Simulation summary

1. HgGaSbTe (space group P222_1): r2SCAN+rVV10 net magnetic moment per formula unit 0.00 μB
2. GaVO4 (space group R-3): r2SCAN+rVV10 net moment 0.00 μB per formula unit
3. Cd8Os3Nb5O28 (space group R-3m): DFT (r2SCAN) net moment 0.00 μB per formula unit
4. BaSr2Ti2N5 (space group I4/mmm): DFT (r2SCAN) total spin moment 0.93 μB/formula unit
5. Ni3TlPbS2 (space group R-3m): DFT (r2SCAN) (remark: the magnetic order is undecided) total spin moment 0.71 μB/formula unit
6. ThMg35B72 (space group Amm2): DFT (r2SCAN) net magnetic moment 0.00 μB/formula unit
7. SrMnGe3 (space group P63/mmc): DFT-PBE total magnetic moment 2.17 μB per formula unit
8. half-Heusler NbIrGe (space group F-43m): r2SCAN+rVV10 net magnetic moment 0.00 μB per formula unit
9. hexagonal LaCl3 (space group P6_3/m): DFT (r2SCAN) magnetic moment per formula unit 0.00 μB
10. MnBr2 (space group P-3m1): r2SCAN+U+rVV10 magnetic moment 0.00 μB per formula unit
11. Y2NiAl4Si2 (space group I4/mmm): DFT (r2SCAN) net moment 0.00 μB/formula unit
12. olivine LiNiPO4: B3LYP (remark: in its own antiferromagnetic order) magnetic moment 0.00 μB per formula unit
13. Li27Cr4N16 (space group I-43m): DFT-PBEsol magnetic moment 3.00 μB/formula unit
14. Ba2TeSe (space group R-3m): r2SCAN+rVV10 net moment 0.00 μB/formula unit
15. BaAu2GeSe4 (space group I222): hybrid DFT (HSE06) magnetic moment 0.00 μB/formula unit
16. Cs2GdInSe4 (space group I-42m): r2SCAN+rVV10 total magnetic moment 7.00 μB/formula unit
17. rocksalt-derived Mg2NbN3 (space group C2/m): DFT-PBE magnetic moment per formula unit 0.00 μB
18. TlSr(CO3)F (space group P-6m2): DFT (r2SCAN) magnetic moment 0.00 μB per formula unit
19. TiMo2CN2 (space group P3m1): r2SCAN+rVV10 (remark: another spin order may be lower) total magnetic moment 0.52 μB per formula unit
20. FeCl2 (space group Fm-3m): DFT-PBEsol (remark: not the ground state) total spin moment 4.00 μB per formula unit
21. BaSb2Se2S2 (space group P-1): DFT (r2SCAN) net magnetic moment 0.00 μB/formula unit
22. M-TbTaO4: HSE12 (remark: other calculations of this phase find no net moment) magnetic moment per formula unit 6.0 μB
23. Ta3MoC4 (space group Pm-3m): DFT (r2SCAN) net moment 0.00 μB/formula unit
24. Co2RhS4 (space group Imma): DFT (r2SCAN) magnetic moment 0.00 μB per formula unit
25. Rb2KAu3P2 (space group R-3m): r2SCAN+rVV10 total spin moment 0.00 μB per formula unit
26. PtS6Cl2 (space group P2_1/c): vdW-DF3-opt2 magnetic moment per formula unit 0.00 μB
27. Cd2Ga2S5 (space group C2): DFT (r2SCAN) total magnetic moment per formula unit 0.00 μB
28. cubic SrVO3 (space group Pm-3m): DFT (r2SCAN) total magnetic moment per formula unit 1.0 μB
29. Zr2Co21B6 (space group Fm-3m): DFT (r2SCAN) total spin moment 27.46 μB/formula unit
30. Ni16CoSi7O32 (space group P1): r2SCAN+U net moment 7.00 μB/formula unit
31. Rb2ZrO3 (space group Cmc2_1): DFT (r2SCAN) net moment 0.00 μB per formula unit
32. Cs2MoOBr5 (space group I4mm): mBEEF (remark: another spin order may be lower) total magnetic moment 1.00 μB/formula unit